Calculated properties

## B4PAsSb2 (Pmm2, No. 25)
r²SCAN results
cell volume V (8 atoms): 122.0 Å³

## C14 ZrMn2 (P63/mmc)
MACE-MPA-0 (machine-learned potential) results
cell volume V (Z = 4): 174.4 Å³
volume per atom: 14.54 Å³